{"formula": "InAl5P2Sb4", "sg": "Cm", "xc": "r²SCAN", "formation energy [eV/atom]": -0.33}
{"formula": "Cu2ZnO2", "sg": "P41212, No. 92", "xc": "r²SCAN", "formation energy [eV/atom]": -0.90}